## SnSiC (P-3m1), +1.5% uniaxial strain along [1-100]
r2SCAN results
mean transverse strain ε_trans: -0.244 %